Calculated properties

wolframite-type nickel molybdate, (010) plane strained biaxially by +1% by DFT-r2SCAN (remark: not the ground state) => lowest optical phonon at the zone centre (negative if imaginary) 102.4 cm⁻¹
orthorhombic B2 Cr1 V1 [Amm2], pressurized to 5 GPa by DFT-r2SCAN => lowest optical phonon at the zone centre (negative if imaginary) 277.4 cm⁻¹
triclinic Ga1 P1 S1 Se3 [P1] by DFT-PBEsol => lowest optical phonon at the zone centre (negative if imaginary) 53.11 cm⁻¹, mean electronic relative permittivity 7.436, long-wavelength refractive index (mean over directions) 2.727
molybdenum(VI) oxide-II, +4.5% equibiaxial strain in (001), other strain components zero by rVV10 => lowest optical phonon at the zone centre (negative if imaginary) 90.66 cm⁻¹
V3WSi2C2 [P3m1] by PET-OMat-S (machine-learned potential) => lowest optical phonon at the zone centre (negative if imaginary) 98.75 cm⁻¹
Zn2Sb2O7 [C2/m] by DFT-r2SCAN => lowest optical phonon at the zone centre (negative if imaginary) 57.73 cm⁻¹, mean electronic relative permittivity 3.594, long-wavelength refractive index (mean over directions) 1.896
orthorhombic Ag1 Al1 Ni1 [Cmcm], lattice fixed to that of NiCuAl by DFT-HSE06 => lowest optical phonon at the zone centre (negative if imaginary) 54.34 cm⁻¹
tetragonal Ca3 N2 O1 Zn1 [P4/mmm] by DFT-PBEsol => lowest optical phonon at the zone centre (negative if imaginary) 128.2 cm⁻¹
CaCu3B [P4mm] by DFT-PBEsol => lowest optical phonon at the zone centre (negative if imaginary) 85.67 cm⁻¹
monoclinic In1 Na2 Sb1 Te4 [P2/m] by DFT-r2SCAN => lowest optical phonon at the zone centre (negative if imaginary) 39.60 cm⁻¹
tetragonal W1 Zr4 [I4/m], lattice fixed to that of Ti4W by DFT-PBEsol => lowest optical phonon at the zone centre (negative if imaginary) 137.4 cm⁻¹
La4AsTe7 [P-4m2] by SevenNet-0 (machine-learned potential) => lowest optical phonon at the zone centre (negative if imaginary) -53.96 cm⁻¹
tetragonal Na1 Nb1 O4 Rb2 [I-42m] by DFT-PBEsol => lowest optical phonon at the zone centre (negative if imaginary) 65.93 cm⁻¹, mean electronic relative permittivity 2.723, long-wavelength refractive index (mean over directions) 1.650, birefringence (extraordinary less ordinary index) 0.063
rhombohedral C3 Ge5 [R3m] by PET-OMAD-S (machine-learned potential) => lowest optical phonon at the zone centre (negative if imaginary) 38.88 cm⁻¹
hexagonal ordered Mg0.5Zn1.5Pd [P6/mmm] by DFT (LDA) => lowest optical phonon at the zone centre (negative if imaginary) -27.67 cm⁻¹
rhombohedral Bi1 Lu2 O6 Y1 [R3] by DFT-r2SCAN => lowest optical phonon at the zone centre (negative if imaginary) 102.0 cm⁻¹, mean electronic relative permittivity 4.591, long-wavelength refractive index (mean over directions) 2.143, birefringence (extraordinary less ordinary index) -0.054
cubic calcium ferrate(IV) by DFT-HSE06 => lowest optical phonon at the zone centre (negative if imaginary) 107.0 cm⁻¹
rhombohedral Al2 Ga1 P3 [R3] by DFT-r2SCAN => lowest optical phonon at the zone centre (negative if imaginary) 99.48 cm⁻¹
trigonal ordered Si0.5Sn0.5 [P3m1] by DFT-PBEsol => lowest optical phonon at the zone centre (negative if imaginary) 39.64 cm⁻¹
orthorhombic Cu1 Hf4 Rh1 [Cmmm] by PET-MAD-S 1.6 (machine-learned potential) => lowest optical phonon at the zone centre (negative if imaginary) 69.65 cm⁻¹
trigonal Ag1 Al1 Co2 [P3m1], +1% uniaxial strain parallel to [1-100] by SevenNet-l3i5 (machine-learned potential) => lowest optical phonon at the zone centre (negative if imaginary) 58.08 cm⁻¹
orthorhombic As1 Ga4 N3 [Pmm2] by HSEsol => lowest optical phonon at the zone centre (negative if imaginary) 89.55 cm⁻¹
NiAs-type NbS [P63/mmc], -2% uniaxial strain along [1-100] by DFT-PBEsol => lowest optical phonon at the zone centre (negative if imaginary) 148.4 cm⁻¹
orthorhombic Bi1 Cd1 Li2 Mg1 Sb1 [Pmm2] by DFT-HSE06 => lowest optical phonon at the zone centre (negative if imaginary) 49.71 cm⁻¹
tetragonal ordered CdSn0.5Si0.5P2 [I-4], (110) plane strained biaxially by -2.4% by DFT-r2SCAN => lowest optical phonon at the zone centre (negative if imaginary) 60.24 cm⁻¹, mean electronic relative permittivity 10.02, long-wavelength refractive index (mean over directions) 3.166
hexagonal ordered Si0.5Ge0.5 [P63mc], (10-10) plane strained biaxially by -0.5% by DFT (LDA) => lowest optical phonon at the zone centre (negative if imaginary) 63.85 cm⁻¹
tetragonal Al3 Ti2 [P4/m] by DFT-HSE06 => lowest optical phonon at the zone centre (negative if imaginary) 198.7 cm⁻¹
trigonal Bi1 Cd1 F6 Rb1 [P312] by DFT-r2SCAN => lowest optical phonon at the zone centre (negative if imaginary) -51.06 cm⁻¹, mean electronic relative permittivity 2.204, long-wavelength refractive index (mean over directions) 1.485, birefringence (extraordinary less ordinary index) -0.107
In3Al4P4As3 [R3m] by DFT-HSE06 => lowest optical phonon at the zone centre (negative if imaginary) 35.16 cm⁻¹
L12 NiAu3 by EAM (force field) => lowest optical phonon at the zone centre (negative if imaginary) 82.92 cm⁻¹
cubic CuBC4N4 (copper(I) tetracyanoborate) [P-43m], +2.4% equibiaxial strain in (111), other strain components zero by N12 => lowest optical phonon at the zone centre (negative if imaginary) 109.3 cm⁻¹, mean electronic relative permittivity 2.834, long-wavelength refractive index (mean over directions) 1.683, birefringence (extraordinary less ordinary index) -0.006
orthorhombic N2 Nb1 V1 [Pmm2] by DFT-PBEsol => lowest optical phonon at the zone centre (negative if imaginary) 263.7 cm⁻¹